DFT results

| formula | symmetry | system | method | remark | result |
|---|---|---|---|---|---|
| ZnTaO3F | P-1 | - | r2SCAN | - | electronic permittivity 3.63; ionic permittivity 8.97; refractive index 1.91; birefringence 0.143; reflectance below the gap 0.097; electronic polarisability 8.53 Å³ per formula unit |
| amorphous 94.7SiO2–5.3Al2O3 (mol%) | - | - | r2SCAN+rVV10 | a learned potential made the glass | electronic dielectric constant 2.18; static dielectric constant 4.00 |
| amorphous Ti58Ta42 oxide | - | - | r2SCAN+rVV10 | a learned potential made the glass | harmonic heat capacity (500 K) 0.505 J/(g K); harmonic heat capacity (600 K) 0.525 J/(g K) |
| ZrSe2 | P21/m | at T = 300 K | r2SCAN | - | frequency below which heat is carried (50%) 54 cm-1; frequency below which heat is carried (90%) 135 cm-1 |